Formula	Symmetry	Method	Result
PtRhVW	Pmmm, No. 47	PBEsol+DMFT	electronic heat capacity coefficient γ 5.980 mJ/(mol K²)
AgCu4Ni	Amm2, No. 38	PBEsol+DMFT	electronic heat capacity coefficient γ 6.762 mJ/(mol K²)
CoLa3Sn	Pm-3m, No. 221	PBEsol+DMFT	electronic heat capacity coefficient γ 9.635 mJ/(mol K²)
As2BaCa2O8	R-3, No. 148	r2SCAN, quasi-harmonic to first order, at constant pressure, with the electrons' part, if any	heat capacity at constant pressure at 300 K by r2SCAN 254 J/(mol K)
ordered Hf2Ta0.5Nb0.5Se3Te3	P1, No. 1	PBEsol+DMFT	electronic heat capacity coefficient γ 12.870 mJ/(mol K²)
BiO4Ru	C2/c, No. 15	r2SCAN	vibrational entropy (50 K) 12.6 J/(mol K); vibrational entropy (100 K) 36.6 J/(mol K); vibrational entropy (200 K) 86.4 J/(mol K); vibrational entropy (298 K) 129.0 J/(mol K); vibrational entropy (600 K) 220.2 J/(mol K); vibrational entropy (1000 K) 292.8 J/(mol K)
WMoRh2	P4/mmm	PET-OMAD-S (machine-learned potential)	lowest optical phonon at the zone centre (negative if imaginary) 117.6 cm⁻¹; mean linear thermal expansion coefficient at 300 K 9.679 10⁻⁶/K; thermal expansion coefficient across the c axis at 300 K 9.849 10⁻⁶/K; thermal expansion coefficient along the c axis at 300 K 9.338 10⁻⁶/K; mean Grüneisen parameter at 300 K 2.804; heat capacity at constant pressure at 300 K 97.20 J/(mol K)
BaS4Y2	Cmcm, No. 63	r2SCAN+rVV10	isochoric heat capacity (50 K) 45.5 J/(mol K); isochoric heat capacity (100 K) 102.9 J/(mol K); isochoric heat capacity (200 K) 149.1 J/(mol K); isochoric heat capacity (298 K) 162.4 J/(mol K); isochoric heat capacity (600 K) 171.5 J/(mol K); isochoric heat capacity (1000 K) 173.6 J/(mol K)
La2Ni2Sc	P4/mbm, No. 127	r2SCAN	energy above hull 128 meV/atom; cohesive energy 4.43 eV/atom; states at Fermi level 1.02 per eV per atom; unenhanced Sommerfeld coefficient 12.05 mJ/(mol K²); density 6.47 g/cm³
CdZnSi2As4	I-4	r2SCAN	isochoric heat capacity (50 K) 54.4 J/(mol K); isochoric heat capacity (100 K) 109.6 J/(mol K); isochoric heat capacity (200 K) 162.4 J/(mol K); isochoric heat capacity (298 K) 180.8 J/(mol K); isochoric heat capacity (600 K) 194.4 J/(mol K); isochoric heat capacity (1000 K) 197.6 J/(mol K)
Ho3CrB7	Cmcm	r2SCAN	energy above hull 0.0 meV/atom; states at Fermi level 0.18 per eV per atom; unenhanced Sommerfeld coefficient 4.7 mJ/(mol K²); density 8.24 g/cm³; net moment without 4f moments 0.00 μB per formula unit
Ag2Pd3Te8	C2/m, No. 12	r2SCAN+rVV10	energy above hull 70 meV/atom; cohesive energy 3.25 eV/atom; states at Fermi level 0.43 per eV per atom; unenhanced Sommerfeld coefficient 13.3 mJ/(mol K²); density 7.65 g/cm³; formation energy with spin-orbit coupling -0.187 eV/atom